Calculated properties

Calculations on Mn₃Ni₁₂Sn (space group P4/mmm, #123) with r2SCAN meta-GGA yield an unsigned on-site spin magnetic moment (Mn, w/ SOC) of 3.56 Bohr magnetons and a net spin magnetic moment including spin–orbit interaction of 17.68 μB per formula unit. Calculations on Sc₃Sn (space group P6₃/mmc, #194) with r2SCAN meta-GGA yield an unsigned on-site spin magnetic moment (Sc, w/ SOC) of 0.58 Bohr magnetons and a net spin magnetic moment including spin–orbit interaction of 2.41 μB per formula unit. With r2SCAN meta-GGA, we obtain for TiTaFeRu (space group P4mm, #99) an unsigned on-site spin magnetic moment (Ti, w/ SOC) of 0.31 Bohr magnetons, an unsigned on-site spin magnetic moment (Ta, w/ SOC) of 0.17 Bohr magnetons, an unsigned on-site spin magnetic moment (Fe, w/ SOC) of 1.65 Bohr magnetons and a net spin magnetic moment including spin–orbit interaction of 0.89 μB per formula unit. With r2SCAN meta-GGA, we obtain for Na₂AgIrF₈ (space group P2/m, #10) an unsigned on-site spin magnetic moment (Ag, w/ SOC) of 0.44 Bohr magnetons. Calculations on La₆TcI₁₀ (space group P1̄, #2) with r2SCAN+rVV10 yield an unsigned on-site spin magnetic moment (La, w/ SOC) of 0.14 Bohr magnetons and an unsigned on-site spin magnetic moment (Tc, w/ SOC) of 0.24 Bohr magnetons. With r2SCAN meta-GGA, we obtain for K₃NpV₂S₆ (space group C2/m, #12) an unsigned on-site spin magnetic moment (Np, w/ SOC) of 2.96 Bohr magnetons, an unsigned on-site spin magnetic moment (V, w/ SOC) of 2.10 Bohr magnetons and a net spin magnetic moment including spin–orbit interaction of 7.87 μB per formula unit. Calculations on WCoNi₄ (space group C2/m, #12) with r2SCAN meta-GGA yield an unsigned on-site spin magnetic moment (Co, w/ SOC) of 1.92 Bohr magnetons and a net spin magnetic moment including spin–orbit interaction of 3.07 μB per formula unit. With r2SCAN meta-GGA, we obtain for Pa₂ZnAl₃ (space group P6₃/mmc, #194) an unsigned on-site spin magnetic moment (Pa, w/ SOC) of 0.39 Bohr magnetons and a net spin magnetic moment including spin–orbit interaction of 1.11 μB per formula unit. Calculations on RaMoF₅ (space group P2₁2₁2₁, #19) with r2SCAN+U yield an unsigned on-site spin magnetic moment (Mo, w/ SOC) of 1.69 Bohr magnetons. With r2SCAN meta-GGA, we obtain for Ga₂CrPuO₈ (space group Cmmm, #65) an unsigned on-site spin magnetic moment (Cr, w/ SOC) of 1.67 Bohr magnetons, an unsigned on-site spin magnetic moment (Pu, w/ SOC) of 2.06 Bohr magnetons and a net spin magnetic moment including spin–orbit interaction of 3.89 μB per formula unit. With r2SCAN+U, we obtain for PbHgMnO₄ (space group Imma, #74) an unsigned on-site spin magnetic moment (Mn, w/ SOC) of 4.05 Bohr magnetons. Calculations on ThVB₄ (space group Cmmm, #65) with r2SCAN meta-GGA yield an unsigned on-site spin magnetic moment (V, w/ SOC) of 1.00 Bohr magnetons. Calculations on CeIrH₄ (space group C2/c, #15) with r2SCAN meta-GGA yield an unsigned on-site spin magnetic moment (Ce, w/ SOC) of 0.96 Bohr magnetons. With r2SCAN+U, we obtain for Ra₂FePuO₆ (space group Fm3̄m, #225) an unsigned on-site spin magnetic moment (Fe, w/ SOC) of 3.99 Bohr magnetons, an unsigned on-site spin magnetic moment (Pu, w/ SOC) of 2.82 Bohr magnetons and a net spin magnetic moment including spin–orbit interaction of 7.84 μB per formula unit. Calculations on Hf₅FeZn₄ (space group P4/mmm, #123) with r2SCAN meta-GGA yield an unsigned on-site spin magnetic moment (Fe, w/ SOC) of 1.63 Bohr magnetons and a net spin magnetic moment including spin–orbit interaction of 0.57 μB per formula unit. Calculations on Th₂AmAs₃ (space group Immm, #71) with r2SCAN+rVV10 yield an unsigned on-site spin magnetic moment (Am, w/ SOC) of 6.07 Bohr magnetons. Calculations on NaNpO(PO₄) (space group C2/c, #15) with r2SCAN+U yield an unsigned on-site spin magnetic moment (Np, w/ SOC) of 2.40 Bohr magnetons and a net spin magnetic moment including spin–orbit interaction of 2.88 μB per formula unit. With r2SCAN meta-GGA, we obtain for Gd₂ThP₃ (space group Immm, #71) an unsigned on-site spin magnetic moment (Gd, w/ SOC) of 7.00 Bohr magnetons. Calculations on PtCrTiO₆ (space group P4₂nm, #102) with r2SCAN meta-GGA yield an unsigned on-site spin magnetic moment (Cr, w/ SOC) of 1.82 Bohr magnetons and a net spin magnetic moment including spin–orbit interaction of 2.01 μB per formula unit. Calculations on GdPdHg (space group P6̄2m, #189) with r2SCAN meta-GGA yield an unsigned on-site spin magnetic moment (Gd, w/ SOC) of 7.10 Bohr magnetons and a net spin magnetic moment including spin–orbit interaction of 7.36 μB per formula unit. Calculations on Ca₂NiIrO₆ (space group P2₁/c, #14) with r2SCAN+U yield an unsigned on-site spin magnetic moment (Ni, w/ SOC) of 1.66 Bohr magnetons, an unsigned on-site spin magnetic moment (Ir, w/ SOC) of 1.04 Bohr magnetons and an unsigned on-site spin magnetic moment (O, w/ SOC) of 0.17 Bohr magnetons. Calculations on Hf₅Au₃ (space group P4/mmm, #123) with r2SCAN meta-GGA yield an unsigned on-site spin magnetic moment (Hf, w/ SOC) of 0.00 Bohr magnetons. With r2SCAN meta-GGA, we obtain for CaEu2UN4 (space group I4/mmm) an unsigned on-site spin magnetic moment (Eu, w/ SOC) of 6.37 Bohr magnetons, an unsigned on-site spin magnetic moment (U, w/ SOC) of 0.66 Bohr magnetons and a net spin magnetic moment including spin–orbit interaction of 13.90 μB per formula unit. Calculations on LiCmTi₂O₆ (space group Pmc2₁, #26) with r2SCAN meta-GGA yield an abs(ms) on Cm (SOC) of 6.20 Bohr magnetons.